Q: What does DFT-r2SCAN give for VPd6Bi (P4/mmm)?
A: The maximum spin moment within an atomic sphere is 1.90 Bohr magnetons.